According to HISS, trigonal GaTaTiC (No. 164) (+3% biaxial strain parallel to (0001)) has a calculated band-gap energy of 0.00 eV.